DFT results

G₀W₀@r2SCAN (with r2SCAN's spin-orbit coupling added) gives ordered Sn0.5Si0.5Se2 (I-42m, tetragonal) a theoretical direct QP gap (G₀W₀+SOC) of 1.63 eV and a theoretical ΔEg (direct minus fundamental, SOC-corrected G0W0) of 0.15 eV. G₀W₀@r2SCAN (with r2SCAN's spin-orbit coupling added) predicts that monoclinic In2Ge2O7 has a theoretical direct QP gap (G₀W₀+SOC) of 4.57 eV and a theoretical ΔEg (direct minus fundamental, SOC-corrected G0W0) of 0.00 eV.